Calculated properties

We ran r2SCAN meta-GGA on a two-dimensional (2D) nanosheet of TiSn3Se8 (in-plane uniaxial ε = +1.5%, ⊥ shortest lattice translation) and found that its valence band maximum below the vacuum level is 6.0 eV.
We ran HSE06 hybrid DFT on the (001) surface of SrMo2O2(P2O7)2 [P21/c] (ending in O over O, P and O, from the bulk band edges) and found that its valence band maximum below the vacuum level is 8.3 eV.